DFT results

LiCuAl2S4 (lithium copper aluminum sulfide) (No. 82) by PBE -> unit cell volume 309.3 Å³, number of formula units Z 2
Mg-Nd-Mn-Al compound MgNd5Mn2Al2 (No. 63) by PBE -> unit cell volume (40 atoms) 1055 Å³
InP (P-6m2) by GFN1-xTB (tight binding) -> unit cell volume (Z = 1) 41.51 Å³
InAl2PAs2 (Imm2) by PET-MAD-S 1.6 (machine-learned potential) -> unit cell volume 285.1 Å³, number of formula units Z 2
Y-Ni-Ga compound YNi4Ga8 (No. 139) by r²SCAN -> unit cell volume (Z = 2) 368.7 Å³, volume per atom 14.18 Å³
η-carbide-type Ti4Ni2O by vdW-DF3-opt2 -> unit cell volume (Z = 16) 1419 Å³
In5NP3As (No. 160) by r²SCAN -> unit cell volume (hexagonal axes) 723.9 Å³, number of atoms in the cell 30, volume per atom 24.13 Å³
Ta3Nb3Si4 (tantalum niobium silicide) (No. 38) by PBE -> unit cell volume (20 atoms) 319.2 Å³
GaSc2B2P4N (No. 44) by r²SCAN -> unit cell volume 324.7 Å³, number of atoms in the cell 20
BeB2O4 (No. 36) by r²SCAN -> unit cell volume (Z = 4) 192.6 Å³
LuTeSe2O (No. 129) by MACE-MPA-0 (machine-learned potential) -> unit cell volume 229.0 Å³, number of atoms in the cell 10
Ca3SiO5 (No. 215) by BEEF-vdW -> unit cell volume 127.3 Å³, number of atoms in the cell 9, volume per atom 14.14 Å³
MnRuAs (manganese ruthenium arsenide) (No. 62) by r²SCAN -> unit cell volume (12 atoms) 180.0 Å³
TbH2 (terbium hydride) (No. 225) by CHGNet 0.3.0 (machine-learned potential) (remark: not the ground state) -> unit cell volume (Z = 4) 143.5 Å³
LiBa2CuO4 (lithium barium copper oxide) (No. 123) by optB88-vdW -> unit cell volume (Z = 1) 124.7 Å³
Mo-Cr-Al compound MoCrAl (No. 107) by PBE (remark: doubtful) -> unit cell volume (6 atoms) 85.05 Å³, volume per atom 14.18 Å³